crystal & symmetry & functional & unit-cell volume [Å³] & number of atoms in the cell \\
\hline
Cs4Mg2Zn2As3P & Fmm2 & hybrid DFT (HSE06) & 1442 & 48 \\